At the DFT-r2SCAN level, Hf2AuGa2 intermetallic in P4/mbm shows an intraband plasma frequency of 2.72 eV, a root-mean-square Fermi velocity of 4.61 ×10⁵ m/s, a ρ0 × λ of 31.3 ×10⁻¹⁶ Ω m², a smallest principal plasma frequency of 1.94 eV, a ħω_p (max) of 3.83 eV and a product of bulk resistivity and mean free path (ρ0λ) along the optimal axis of 15.8 ×10⁻¹⁶ Ω m². At the r2SCAN+rVV10 level, Fd-3m C(111) on Pnna BiTaO4(110) shows a shortest interatomic distance across the interface of 1.40 Å. According to DFT-r2SCAN, amorphous Ca70Mg30 (remark: a learned potential made the glass) has a density of 1.59 g/cm^3. According to r2SCAN+U, Mn3Fe2V(PO4)6 in P1 has a closest P–O contact distance of 1.49 Å, a closest Mn–O contact distance of 1.85 Å, a closest V–O contact distance of 1.85 Å and a closest Fe–O contact distance of 2.02 Å. According to DFT-r2SCAN, the (11-20) face of Li2Pt intermetallic in P6/mmm (terminated by a half-occupied layer of Li2Pt over Li2Pt) has an electron work function of 3.08 eV. At the DFT-r2SCAN level, Sc2RuAl in P4/mmm shows a D(EF) of 0.41 per eV per atom. According to DFT-r2SCAN, lithium barium aluminum phosphide (LiBaAlP2) in C2/m has a mean Bader charge on lithium atoms of 0.86 e, a mean Bader charge on barium atoms of 1.37 e, a mean Bader charge on aluminum atoms of 2.10 e and a mean Bader charge on phosphorus atoms of -2.17 e. According to DFT-r2SCAN, MgNbCoIr intermetallic in F-43m has a CIELAB lightness of 78, a colour parameter a* of 1, a CIELAB yellow-blue coordinate b* of -5 and a C*ab of 5. At the DFT-r2SCAN level, Zr8Sn4CN3 in P-3m1 shows a product of resistivity and electron mean free path along the least favourable axis of 52.2 ×10⁻¹⁶ Ω m². At the r2SCAN shifted to the HSE06 gap level, RuO(PO4) in C2/c shows a calculated excess of the optical onset over the energy gap of 0.01 eV, a direct-transition absorption onset at α = 10 × 10⁴ cm⁻¹ of 2.09 eV and a η_max of an ideal 0.5 μm thick solar cell (direct transitions only) of 26.4 %. At the Ziman's formula (on r2SCAN's electron-phonon coupling, with PBEsol's spin-orbit correction) level, rock-salt ThN in Fm-3m (spin-orbit: if heavy) shows a (1/ρ)(dρ/dT) of the phonon-limited resistivity at 300 K in r2SCAN with any SOC correction of 0.391 % per K. According to DFT-r2SCAN, TiSiSb in P4/nmm has a DOS at EF with SOC of 0.43 per eV per atom.